Simulation summary

According to DFT-PBE, tetragonal Co4SiSb2 (I4/mcm) (remark: another spin order may be lower) has a total spin moment of 1.60 μB per formula unit.